DFT results

crystal & space group & theory & max. principal RI (λ = 1550 nm) \\
\hline
AgCuCdGeSe4 & #82 & r2SCAN with the gap of HSE06, with independent particles & 3.08 \\